Pt<sub>3</sub>CaP (P4/nmm)
functional: PBEsol+SOC
a-axis plasma energy: 3.1 eV
Drude plasma energy ħω_p in the c direction: 4.1 eV

PrPd2As2 (I4/mmm)
functional: r2SCAN meta-GGA
a-axis plasma energy: 4.1 eV
Drude plasma energy ħω_p in the c direction: 5.1 eV